DFT results

According to r²SCAN with HSE06 band edges, H at an interstitial site in Lu(SeO3)F [P2_1/m, #11] has an E(0/+) - E_VBM of 2.78 eV, an E_CBM - E(0/+) of 2.63 eV, an E(-/0) - E_VBM of 3.16 eV and an E_CBM - E(-/0) of 2.25 eV.